Simulation summary

La₃Pd₄Zn₄ in Immm
functional: r2SCAN
PDOS(EF) of lanthanum 5d orbitals per eV per atom of La: 0.82
PDOS(EF) of lanthanum 4f orbitals per eV per atom of La: 0.11
PDOS(EF) of palladium 4d orbitals per eV per atom of Pd: 0.11
PDOS(EF) of zinc 3d orbitals per eV per atom of Zn: 0.007

ScCoPdGa in F-43m
functional: r2SCAN
PDOS(EF) of scandium 3d orbitals per eV per atom of Sc: 0.43
PDOS(EF) of cobalt 3d orbitals per eV per atom of Co: 0.24
PDOS(EF) of palladium 4d orbitals per eV per atom of Pd: 0.13
PDOS(EF) of gallium 4s orbitals per eV per atom of Ga: 0.025
PDOS(EF) of gallium 4p orbitals per eV per atom of Ga: 0.26

Au3Sn2 in P-3m1
functional: r2SCAN
PDOS(EF) of gold 5d orbitals per eV per atom of Au: 0.085
PDOS(EF) of tin 5s orbitals per eV per atom of Sn: 0.084
PDOS(EF) of tin 5p orbitals per eV per atom of Sn: 0.41

Ba3ZnIn in P21/c
functional: r2SCAN
PDOS(EF) of barium 5d orbitals per eV per atom of Ba: 0.65
PDOS(EF) of zinc 3d orbitals per eV per atom of Zn: 0.003
PDOS(EF) of indium 5s orbitals per eV per atom of In: 0.019
PDOS(EF) of indium 5p orbitals per eV per atom of In: 0.64

Nb₂Ni₂Pd in P4/mbm
functional: r2SCAN
PDOS(EF) of niobium 4d orbitals per eV per atom of Nb: 1.35
PDOS(EF) of nickel 3d orbitals per eV per atom of Ni: 0.50
PDOS(EF) of palladium 4d orbitals per eV per atom of Pd: 0.59

V₂GaSn₂ in Cmce
functional: r2SCAN
PDOS(EF) of vanadium 3d orbitals per eV per atom of V: 0.57
PDOS(EF) of gallium 4s orbitals per eV per atom of Ga: 0.019
PDOS(EF) of gallium 4p orbitals per eV per atom of Ga: 0.047
PDOS(EF) of tin 5s orbitals per eV per atom of Sn: 0.019
PDOS(EF) of tin 5p orbitals per eV per atom of Sn: 0.11

Hf₃Pd₄As₄ in Pm
functional: r2SCAN
PDOS(EF) of hafnium 5d orbitals per eV per atom of Hf: 0.14
PDOS(EF) of palladium 4d orbitals per eV per atom of Pd: 0.051
PDOS(EF) of arsenic 4s orbitals per eV per atom of As: 0.004
PDOS(EF) of arsenic 4p orbitals per eV per atom of As: 0.051

Y₂CuGa₂ in P4/mbm
functional: r2SCAN
PDOS(EF) of yttrium 4d orbitals per eV per atom of Y: 0.92
PDOS(EF) of copper 3d orbitals per eV per atom of Cu: 0.12
PDOS(EF) of gallium 4s orbitals per eV per atom of Ga: 0.025
PDOS(EF) of gallium 4p orbitals per eV per atom of Ga: 0.37

Y₃PtIn₃Ge₂ in P6̄2m
functional: r2SCAN
PDOS(EF) of yttrium 4d orbitals per eV per atom of Y: 0.64
PDOS(EF) of platinum 5d orbitals per eV per atom of Pt: 0.38
PDOS(EF) of indium 5s orbitals per eV per atom of In: 0.096
PDOS(EF) of indium 5p orbitals per eV per atom of In: 0.26
PDOS(EF) of germanium 4s orbitals per eV per atom of Ge: 0.075
PDOS(EF) of germanium 4p orbitals per eV per atom of Ge: 0.14

SrScAu₂ in P4/mmm
functional: r2SCAN
PDOS(EF) of strontium 4d orbitals per eV per atom of Sr: 0.87
PDOS(EF) of scandium 3d orbitals per eV per atom of Sc: 1.02
PDOS(EF) of gold 5d orbitals per eV per atom of Au: 0.086

Ag2Cl6F in C2/c
functional: r²SCAN+rVV10
PDOS(EF) of silver 4d orbitals per eV per atom of Ag: 0.63
PDOS(EF) of chlorine 3p orbitals per eV per atom of Cl: 0.51
PDOS(EF) of fluorine 2p orbitals per eV per atom of F: 0.086

BaPdPtAs₂ in I4/mmm
functional: r2SCAN
PDOS(EF) of barium 5d orbitals per eV per atom of Ba: 0.27
PDOS(EF) of palladium 4d orbitals per eV per atom of Pd: 0.23
PDOS(EF) of platinum 5d orbitals per eV per atom of Pt: 0.34
PDOS(EF) of arsenic 4s orbitals per eV per atom of As: 0.047
PDOS(EF) of arsenic 4p orbitals per eV per atom of As: 0.43

Nb₁₂AuGa₃ in Pmmm
functional: r2SCAN
PDOS(EF) of niobium 4d orbitals per eV per atom of Nb: 1.57
PDOS(EF) of gold 5d orbitals per eV per atom of Au: 0.34
PDOS(EF) of gallium 4s orbitals per eV per atom of Ga: 0.045
PDOS(EF) of gallium 4p orbitals per eV per atom of Ga: 0.38

Pu₂Pt in Pnma
functional: r2SCAN
PDOS(EF) of plutonium 6d orbitals per eV per atom of Pu: 0.48
PDOS(EF) of plutonium 5f orbitals per eV per atom of Pu: 1.54
PDOS(EF) of platinum 5d orbitals per eV per atom of Pt: 0.15

Cu₃MnSe₄ in I4̄2m
functional: r2SCAN
PDOS(EF) of copper 3d orbitals per eV per atom of Cu: 0.58
PDOS(EF) of manganese 3d orbitals per eV per atom of Mn: 0.50
PDOS(EF) of selenium 4p orbitals per eV per atom of Se: 0.74

WCr₂Al in Fm3̄m
functional: r2SCAN
PDOS(EF) of tungsten 5d orbitals per eV per atom of W: 0.059
PDOS(EF) of chromium 3d orbitals per eV per atom of Cr: 0.12
PDOS(EF) of aluminum 3p orbitals per eV per atom of Al: 0.017